First-principles data

* 1L-HfSSe/1L-GaS: r²SCAN+rVV10 with HSE06 band edges electron barrier from the lower sheet into the upper -1.25 eV